First-principles data

Formula; Symmetry; System; Functional; Result
Y₃Al₅O₁₂(110)/Mg₂V₂O₇(001) interface; -; -; r2SCAN+rVV10; closest atomic contact across the interface 1.77 Å
SrAgTeF; P4/nmm; -; r²SCAN; ΔE_f -2.2 eV per atom
orthorhombic cerium ditelluride; Immm, No. 71; -; r2SCAN+rVV10; Fermi-level DOS including spin-orbit effects 0.96 per eV per atom
orthorhombic Sc₆Hf₂Zr(133) slab; Amm2, No. 38; -; GGA-PBEsol; surface energy per unit area 1.5 J m-2
tetragonal ScMo₂Al₄; I4/mmm, No. 139; neutral Mo monovacancy, 28-atom simulation cell, with respect to the elemental phases; GGA-PBEsol; energy of formation 2.1 eV
MoRu3Ge4; R3; -; HSE; density of states within about 0.2 eV of the Fermi energy 0.393 states/eV per atom
hexagonal La₂Fe₂I; P6₃/mmc, No. 194; -; r2SCAN+rVV10; bulk modulus 50 GPa
orthorhombic BaCuCrTe₃; Cmcm, No. 63; -; r2SCAN + spin-orbit coupling; "orbital moment μ_L of Cu for b-axis magnetisation -0.001 μB; orbital moment μ_L of Cr for b-axis magnetisation 0.031 μB; local orbital moment on Cu for spin quantisation along the a axis -0.003 μB; local orbital moment on Cr for spin quantisation along the a axis 0.022 μB"
triclinic C₃₀H₃₄P₂S₂; P1, No. 1; -; r2SCAN+rVV10; calculated minimum direct band gap 2.05 eV
tetragonal Ba₂RhZn₃Ge₄; P4̄m2, No. 115; -; r²SCAN; volume 21 Å^3/atom
tetragonal ScZrBi; P4/nmm, No. 129; -; PBEsol + spin-orbit coupling; "ρ_a(300 K) 39 uOhm cm; c-axis resistivity at 300 K 140 uOhm cm"
RbLaS2; R-3m; (11-20) surface, 8.5 Å film; HSE; VBM depth below vacuum 4.9 eV
monoclinic CuTaF₆; C2/m, No. 12; -; r2SCAN+rVV10; "electric field gradient V_zz at Cu -4.33 ×10²¹ V/m²; copper electric field gradient (EFG) asymmetry parameter 0.52; absolute value of the nuclear quadrupole coupling constant of copper 23.0 MHz; highest zero-field quadrupole resonance frequency of the Cu nuclei 12.0 MHz; electric field gradient V_zz at Ta 19.6 ×10²¹ V/m²; tantalum electric field gradient (EFG) asymmetry parameter 0.65"
trigonal LiPbBiBr₆; P3̄1c, No. 163; -; r2SCAN+rVV10; "electric field gradient V_zz at Li -0.007 ×10²¹ V/m²; lithium electric field gradient (EFG) asymmetry parameter 0.00; absolute value of the nuclear quadrupole coupling constant of lithium 0.0069 MHz; highest zero-field quadrupole resonance frequency of the Li nuclei 0.0034 MHz; electric field gradient V_zz at Pb 0.64 ×10²¹ V/m²; lead electric field gradient (EFG) asymmetry parameter 0.00"
monoclinic sodium carbonate; -; -; r2SCAN shifted to the HSE06 gap; "E_onset (direct absorption, α = 1/μm) 7.23 eV; calculated E_onset − E_g 1.22 eV; E_onset (direct absorption, α = 10/μm) 8.29 eV; absorption coefficient at 589 nm from direct transitions 0.00 per μm; ideal solar cell efficiency for a 0.5 μm thick absorber with direct absorption only 0.0 %"
orthorhombic La₄C₂Cl₅; Immm, No. 71; -; r2SCAN+rVV10; "visible light transmittance of a 10 nm film 55 %; bandwidth of hyperbolic dispersion 0.71 eV; mean imaginary dielectric constant ε₂ due to interband transitions at wavelengths of 800 to 2500 nm 2.2"